Simulation summary

r²SCAN run on tetragonal Cd2GeSiAs4 in I-4, no. 82 finished: unit cell volume = 393.6 Å³, number of atoms in the cell = 16, volume per atom = 24.60 Å³
GGA-PBE run on trigonal Co5Ag6Al in P3m1, no. 156 finished: volume of the conventional unit cell (Z = 1) = 178.7 Å³
MS0 run on trigonal Ru3Sb2 in P-3m1, no. 164 finished: cell volume (Z = 1) = 87.61 Å³, volume per atom = 17.52 Å³
PET-MAD-S 1.6 (machine-learned potential) run on monoclinic BaSr4SnS6 in C2/m, no. 12 finished: unit cell volume = 673.4 Å³, number of formula units Z = 2
r²SCAN run on tetragonal Be5CN2 in I-4m2, no. 119 finished: cell volume V = 109.1 Å³, number of atoms in the cell = 16
r²SCAN+rVV10 run on tetragonal NaYBe4N4 in I4/mcm, no. 140 finished: unit-cell volume (40 atoms) = 419.6 Å³, volume per atom = 10.49 Å³
DFT-LDA run on tetragonal Cd2SnGeAs4 in I-4, no. 82 finished: volume of the conventional unit cell = 414.4 Å³, number of formula units Z = 2, volume per atom = 25.90 Å³
r²SCAN+rVV10 run on monoclinic Na2ZnSiSe4 in Pc, no. 7 finished: unit cell volume = 391.8 Å³, number of formula units Z = 2
CHGNet 0.3.0 (machine-learned potential) run on orthorhombic Hf2Ti3N5 in Immm, no. 71 finished: unit cell volume = 210.1 Å³, number of atoms in the cell = 20
HISS run on orthorhombic W3Mn in Cmmm, no. 65 (remark: doubtful) finished: volume of the conventional unit cell (8 atoms) = 125.6 Å³
GGA-PBEsol run on SiGe in P63mc finished: unit cell volume = 339.8 Å³, number of formula units Z = 8, volume per atom = 21.23 Å³
GGA-PBEsol run on tetragonal ZnLa2 in P4/mmm, no. 123 finished: unit cell volume = 168.5 Å³, number of atoms in the cell = 6
r²SCAN+rVV10 run on trigonal Ba3Sb2 in P-3m1, no. 164 finished: cell volume V (5 atoms) = 220.0 Å³
r²SCAN run on orthorhombic Co3O5(OH) in Pmn2_1, no. 31 finished: conventional cell volume = 155.0 Å³, number of atoms in the cell = 20, volume per atom = 7.750 Å³
r²SCAN run on cubic Cu4Al in P2_13, no. 198 finished: conventional cell volume (20 atoms) = 244.2 Å³
HSE06+D3 run on Ti2Sn2S5Se3 in P3m1 finished: unit-cell volume = 271.2 Å³, number of atoms in the cell = 12, volume per atom = 22.60 Å³